Ti₂Fe₃Ge (P6₃/mmc, no. 194)
functional: DFT (r2SCAN)
total magnetic moment per formula unit: 4.1 μB

MgZrO₃ (R3c, no. 161)
functional: r2SCAN+U
net magnetic moment: 0.00 μB per formula unit

ZnAlAsTe (R3m, no. 160)
functional: DFT (r2SCAN)
total spin moment per formula unit: 0.00 μB

Co₃Ni₃C (P3̄1m, no. 162)
functional: DFT (r2SCAN)
remark: the magnetic order is undecided
magnetic moment per formula unit: 0.00 μB

MnScTiO₅ (Pnma, no. 62)
functional: r2SCAN+U
total spin moment: 0.00 μB/formula unit

CoWO₃(SeO₄) (P2₁, no. 4)
functional: r2SCAN+U+rVV10
net moment per formula unit: 0.00 μB

Ba₈Ga₇ (P2₁3, no. 198)
functional: DFT (r2SCAN)
magnetic moment: 0.00 μB/formula unit

Ba₅Au₂Ga (I4/mcm, no. 140)
functional: DFT (r2SCAN)
net magnetic moment: 0.42 μB/formula unit

Fe7Co5PtNi (P4mm)
functional: N12
remark: another spin order may be lower
total magnetic moment: 27.62 μB per formula unit

ThCN (C2/m, no. 12)
functional: DFT (r2SCAN)
magnetic moment: 0.00 μB per formula unit

Zr3VSe8 (R-3m)
functional: hybrid DFT (HSE06)
remark: another spin order may be lower
total magnetic moment: 1.59 μB/formula unit

RuB3 (P3m1)
functional: DFT (r2SCAN)
net magnetic moment: 0.00 μB/formula unit

Rh6AgGe4 (P-6m2)
functional: DFT (r2SCAN)
total spin moment: 0.00 μB per formula unit

MoVSe₄ (P6̄m2, no. 187)
functional: DFT-PBE
magnetic moment: 0.94 μB/formula unit

AgPb₁₁Sn₄Te₁₆ (P1, no. 1)
functional: HSEsol
net moment per formula unit: 0.00 μB

FeIr₇ (Fm3̄m, no. 225)
functional: DFT (r2SCAN)
remark: not the ground state
net magnetic moment: 4.51 μB/formula unit

SrCu (P6₃/mmc, no. 194)
functional: r2SCAN+rVV10
total magnetic moment: 0.00 μB per formula unit

Ti5Fe4Sb4 (R3m)
functional: DFT (r2SCAN)
magnetic moment: 0.00 μB per formula unit

NdRhTe (F-43m)
functional: r2SCAN+rVV10
remark: 4f moments left out
magnetic moment: 0.00 μB per formula unit

MnFe₄Co₂Pd (I4/mmm, no. 139)
functional: hybrid DFT (HSE06)
remark: another spin order may be lower
net magnetic moment: 20.10 μB/formula unit

Na₂PdSb₂ (Cmcm, no. 63)
functional: r2SCAN+rVV10
magnetic moment: 0.00 μB per formula unit

Co₂FeNi₆ (C2/m, no. 12)
functional: hybrid DFT (HSE06)
remark: another spin order may be lower
total magnetic moment per formula unit: 11.79 μB

BaBe(BF4)F3 (R3m)
functional: DFT (r2SCAN)
net magnetic moment: 0.00 μB/formula unit

Cs₃CoF₅ (I4/mcm, no. 140)
functional: hybrid DFT (HSE06)
net moment per formula unit: 3.00 μB

Na₃LiBi₄Se₈ (R3̄m, no. 166)
functional: r2SCAN+rVV10
magnetic moment: 0.00 μB per formula unit

Co₁₅OsAl₁₅B (Cm, no. 8)
functional: DFT (r2SCAN)
magnetic moment per formula unit: 0.30 μB

PtGa (P2₁3, no. 198)
functional: DFT-PBE
magnetic moment: 0.00 μB per formula unit

TiNbCo₄ (F4̄3m, no. 216)
functional: DFT-PBE
magnetic moment: 1.16 μB per formula unit

Sc₄Si₇ (P6̄m2, no. 187)
functional: DFT (r2SCAN)
total spin moment: 0.00 μB/formula unit

Li2TiP2 (P-3m1)
functional: DFT (r2SCAN)
net moment per formula unit: 0.00 μB

BaLaO (P4/nmm, no. 129)
functional: DFT (r2SCAN)
remark: the magnetic order is undecided
net magnetic moment: 0.00 μB per formula unit

HgMnPoO₆ (P312, no. 149)
functional: DFT (r2SCAN)
total spin moment: 0.00 μB per formula unit